compound; symmetry; functional; cell volume per atom [Å3/atom]
orthorhombic CsRb₂PuBr₅; Immm; r²SCAN+rVV10; 41.8
tetragonal In₄AlP₃Sb₂; I4̄m2; AM05; 28.4